We ran r2SCAN with HSE06 band edges on N replacing S in AgBiS<sub>2</sub> [R-3m] and found that its transition level above valence band (0/-1) is 0.00 eV and its transition level below conduction band (0/-1) is 1.11 eV. When As on the Al site in CuPt-ordered Ga<sub>0.5</sub>Al<sub>0.5</sub>As is calculated with HSE06, the transition level above valence band (+2/+1) is 0.66 eV, the transition level below conduction band (+2/+1) is 1.05 eV, the transition level above valence band (+1/0) is 1.05 eV and the transition level below conduction band (+1/0) is 0.67 eV.